Compound	Symmetry	Functional	Volume of the conventional unit cell (12 atoms) [Å³]	Volume per atom [Å³]
NiTh2N3	Immm	r²SCAN+rVV10	169.3	14.11